Computed values

Tb2Ir3Si5 [No. 72], interstitial H by DFT-r2SCAN (remark: 4f moments left out) -> H–host binding energy for a single guest atom -0.43 eV, change in cell volume induced by one extra hydrogen atom 2.8 Å³, change in the cell's net magnetic moment due to a single hydrogen interstitial 0.00 Bohr magnetons
Zr2CuGa5 [I4/mmm], interstitial H by DFT-r2SCAN -> H–host binding energy for a single guest atom -0.62 eV, change in cell volume induced by one extra hydrogen atom 4.6 Å³, change in the cell's net magnetic moment due to a single hydrogen interstitial 0.00 Bohr magnetons